First-principles data

DFT-r2SCAN run on Sc2InO (space group Cmcm) finished: total magnetic moment = 0.00 μB/formula unit
DFT-r2SCAN run on Cr4Si (space group R-3m) finished: total magnetic moment = 0.00 μB/formula unit
DFT-r2SCAN run on Cd₂AgNa₂O₂F₃ (space group I4mm) finished: total magnetic moment = 0.00 μB/formula unit
DFT-r2SCAN run on Cu₂Cr₂SbS₆ (space group C2/m) (remark: another spin order may be lower) finished: total magnetic moment = 5.00 μB/formula unit
PW91 run on Mo₂VCsO₈ (space group P3̄m1) (remark: other calculations of this phase find no net moment) finished: total magnetic moment = 2.00 μB/formula unit
DFT-r2SCAN run on Co4P6N12S (space group I-43m) finished: total magnetic moment = 0.00 μB/formula unit
DFT-PBEsol run on Al₂Ir₃Mn (space group P3̄m1) (remark: other calculations of this phase find no net moment) finished: total magnetic moment = 4.02 μB/formula unit
DFT-HSE06 run on V3O4 (space group I41md) finished: total magnetic moment = 0.00 μB/formula unit
DFT-PBEsol run on Zn₄Cu₂Ni₂La₃ (space group Immm) finished: total magnetic moment = 0.00 μB/formula unit
PW91 run on L12 PtFe₃ (space group Pm3̄m) finished: total magnetic moment = 8.46 μB/formula unit
DFT-PBEsol run on Ca3Fe2O5F2 (space group I4/mmm) (remark: another spin order may be lower) finished: total magnetic moment = 6.58 μB/formula unit
BEEF-vdW run on Nb₂Cu₃O₈ (space group P1̄) (remark: not the ground state) finished: total magnetic moment = 2.93 μB/formula unit
r2SCAN+rVV10 run on CuFeBr2I2 (space group C2) finished: total magnetic moment = 0.00 μB/formula unit
DFT-PBEsol run on Al₂CoFe₅ (space group Pbam) (remark: another spin order may be lower) finished: total magnetic moment = 12.39 μB/formula unit
LAK run on PbZnEr (space group F4̄3m) (remark: not the ground state) finished: total magnetic moment = 2.74 μB/formula unit
DFT-r2SCAN run on Sn₂Mn₂U (space group I4/mmm) (remark: not the ground state) finished: total magnetic moment = 10.87 μB/formula unit